DFT results

Within DFT-r2SCAN, MgInAlSe4 (#82) is found to have a Kurtz–Perry effective second-harmonic generation coefficient dKP of 15.3 pm/V, a maximum second-order NLO coefficient d for co-polarized fundamental and SH waves of 20.9 pm/V and a Miller coefficient of 0.180 pm/V.